Calculations on SrAu2GeSe4 (space group I222) with QSGW yield a theoretical electronic band gap of 2.31 eV.
With DFT-r2SCAN, we obtain for the (101) surface of MnBeB3 (space group Pmn21) (no spin) a surface formation energy of 2.32 J/m2.
With r2SCAN+rVV10, we obtain for C10H18N8S2 (space group C2/c) an energy offset between the first and second valence bands of 0.00 eV.
Calculations on NiPd3S4 (space group P42/m) (at 600 K) with DFT-r2SCAN yield a lattice thermal conductivity of 9.6 W/m-K, an isotopically pure lattice thermal conductivity of 9.9 W/m-K, a lattice thermal conductivity at a grain size of 100 nm of 5.6 W/m-K, a lattice heat diffusivity of 4.0 mm²/s, an isochoric heat capacity per unit volume of 2.39 MJ/(m³ K) and a heat-capacity-weighted mean anharmonic linewidth relative to frequency (%) of 0.95.
Experimentally, Co2Si (Co2Si type, orthorhombic, Pnma) has a formation enthalpy of -27.6 kcal/mol. With revTPSS, we obtain for Co2Si (space group P-62m) (remark: doubtful: it includes the strain energy of another functional's geometry) an E_form of -0.41 eV/atom.
With DFT-PBEsol, we obtain for Hf8Zn (space group I4/mmm) a DOS within ~0.2 eV of E_F of 1.029 states/eV per atom.
Calculations on LaAu2Al (space group Pnma) with DFT-r2SCAN yield a Fermi-level DOS including spin-orbit effects of 0.57 per eV per atom.
Calculations on Ni3In2Te2 (space group R-3m) with DFT-r2SCAN yield an average partial charge on nickel by Bader partitioning of -0.15 e, an average partial charge on indium by Bader partitioning of 0.57 e and an average partial charge on tellurium by Bader partitioning of -0.36 e.
Calculations on GeSn4SeTe4 (space group I4mm) with r2SCAN+rVV10 yield a theoretical electronic band gap of 0.26 eV.
Calculations on GaAl3AsSb3 (space group R3m) (-1.5% uniaxial strain along [1-100]) with DFT-r2SCAN yield a frequency of the lowest Γ-point optical mode (negative values denote imaginary frequencies) of 42.80 1/cm.
With DFT-HSE06, we obtain for Na3Al(BO3)2 (space group P-3m1) a theoretical min. direct gap of 4.62 eV and a theoretical E_g (with SOC) of 4.62 eV.
With DFT-r2SCAN, we obtain for Ta5Al2C3 (space group R-3m) an E_form of -0.65 eV/atom.